formula  space group  case  lab value  theory  result
Cu2SnBr6  C2/m  -  -  r²SCAN+rVV10  density 4.77 g/cm³; cohesive energy 2.81 eV/atom
epsilon-TiH2  I4/mmm, no. 139  -  -  PET-OMAD-S (machine-learned potential)  lowest optical phonon at the zone centre (negative if imaginary) 1154 cm⁻¹
V5P3N  P6_3/mcm, no. 193  spin-restricted  -  DFT (r2SCAN)  density 5.87 g/cm³; cohesive energy 5.18 eV/atom; states at Fermi level 0.88 per eV per atom
calcite-type CdCO3  -  -  -  DFT-PBEsol  hole mass (harmonic mean over directions) 1.641 m_e
KSnF3  Pnma, no. 62  -  -  DFT (r2SCAN)  calculated least direct gap 3.94 eV
MgO  -  (110) film, about 10 Å thick, with Zn for the outermost Mg  -  hybrid DFT (HSE06)  ionization potential 6.71 eV
CuIrTe3  R3m, no. 160  -  -  DFT-PBE  volume 25.4 Å³/atom
Ac4BiO4Br  C2/m  -  -  DFT (r2SCAN)  magnetic moment 0.00 μB/atom
LiCuCO3  Cmcm  -  -  r²SCAN+rVV10  formation energy -1.49 eV/atom
In2GaS4  P3m1, no. 156  sheet, 1L  -  PBE+D3(BJ)  cleavage energy 0.30 J/m2
Ta2NbCN2  P3m1  -  -  DFT-PBEsol  lattice constant a 2.959 Å; lattice constant c 8.568 Å; density 12.64 g/cm³; mean distance to the nearest neighbour 2.210 Å
WRuGe2  Fm-3m, no. 225  -  -  DFT (r2SCAN)  calculated band gap 0.00 eV
Lu2Fe17  R-3m, no. 166  -  Lu2Fe17 (Th2Ni17 type, P63/mmc): saturation magnetisation = 1.6 T (4.2 K)  DFT (r2SCAN)  largest atomic moment 2.89 μB; magnetisation 1.96 T; size of the spin polarisation at Fermi level 44 %; lead of parallel spins over the best other order 150 meV per magnetic atom
Cs3Tl3Bi2  Cmcm  -  -  DFT-PBE  volume 52.1 Å³/atom
Ag3BiS3  R3c, no. 161  -  -  DFT (r2SCAN)  density 6.53 g/cm³; energy above competing phases 15 meV/atom; cohesive energy 3.04 eV/atom
CsPd2P2  I4/mmm, no. 139  -  -  DFT-PBEsol  volume 23.3 Å³/atom
AlTe2  R-3m, no. 166  -  -  r²SCAN+rVV10  density 4.83 g/cm³; energy above competing phases 175 meV/atom; cohesive energy 3.19 eV/atom; states at Fermi level 0.37 per eV per atom
matlockite-type BaHCl  -  -  -  the Wannier-Mott model (on r²SCAN's masses and permittivity)  radius of the exciton by the Wannier-Mott model 4.7 Å; binding energy of the exciton by the Wannier-Mott model 0.444 eV
Sc2BiSb  P4/mmm, no. 123  -  -  DFT-PBEsol  bulk modulus 68 GPa
Th2Sb  I4/mmm, no. 139  -  -  DFT (r2SCAN)  shear modulus 31 GPa; Young's modulus 82 GPa
LiFe2RuO6  R3, no. 146  -  -  r²SCAN+rVV10  calculated band gap 0.90 eV
Ca4Pd3H9  Immm, no. 71  -  -  r²SCAN+rVV10  magnetic moment 0.00 μB/atom
Hf5Tl  P-62m, no. 189  -  -  DFT (r2SCAN)  density 13.68 g/cm³; cohesive energy 5.62 eV/atom; states at Fermi level 0.59 per eV per atom
AlBO3  P2_1/c, no. 14  -  -  hybrid DFT (HSE06)  calculated least direct gap 8.36 eV; density 3.71 g/cm³